DFT results

HfSe2 (No. 166); r2SCAN+D4; highest zone-centre vibrational wavenumber excluding the longitudinal-optical (LO) shift 222 cm⁻¹
TiNbB4 (Immm); r2SCAN meta-GGA; highest zone-centre vibrational wavenumber excluding the longitudinal-optical (LO) shift 867 cm⁻¹; lowest optic-mode frequency ω_opt,min 250 cm⁻¹; r.m.s. frequency √⟨ω²⟩ of the vibrational modes 552 cm⁻¹
NaCu3Pb5 (P6/mmm); r2SCAN meta-GGA; highest zone-centre vibrational wavenumber excluding the longitudinal-optical (LO) shift 164 cm⁻¹; lowest optic-mode frequency ω_opt,min 20 cm⁻¹; vibrational frequency of sodium moving in phase with its own copies 76 cm⁻¹
NaBaBi (P-62m); r2SCAN+rVV10; highest zone-centre vibrational wavenumber excluding the longitudinal-optical (LO) shift 173 cm⁻¹; position of the strongest IR band 78 cm⁻¹; relative contribution of the strongest band to the total infrared intensity 34 %; integrated molar absorption coefficient of the strongest IR line 133 km/mol per formula unit; total integrated infrared absorption intensity per unit volume 3.60 km/mol per Å³
Li3TlSi (R3m); r2SCAN meta-GGA; highest zone-centre vibrational wavenumber excluding the longitudinal-optical (LO) shift 390 cm⁻¹; lowest optic-mode frequency ω_opt,min 131 cm⁻¹; r.m.s. frequency √⟨ω²⟩ of the vibrational modes 236 cm⁻¹
Li2WO6Te (No. 146); r2SCAN+rVV10; highest zone-centre vibrational wavenumber excluding the longitudinal-optical (LO) shift 910 cm⁻¹; absolute Raman efficiency of the dominant line in the 120–400 cm⁻¹ window 479.8 10⁻⁹ per cm and steradian; total Raman dS/dΩ (non-LO modes, 120–400 cm⁻¹) 1707.8 10⁻⁹ per cm and steradian; integrated intensity of the strongest Raman peak between 120 and 400 cm⁻¹ relative to the whole spectrum 12 %
Al2K2Sb2O7 (No. 166); DFT (PBEsol); highest zone-centre vibrational wavenumber excluding the longitudinal-optical (LO) shift 1009 cm⁻¹
K3Na3NO2Br5 (No. 1); r2SCAN meta-GGA; highest zone-centre vibrational wavenumber excluding the longitudinal-optical (LO) shift 1357 cm⁻¹; position of the strongest IR band 1298 cm⁻¹; relative contribution of the strongest band to the total infrared intensity 47 %; integrated molar absorption coefficient of the strongest IR line 1025 km/mol per formula unit; total integrated infrared absorption intensity per unit volume 5.85 km/mol per Å³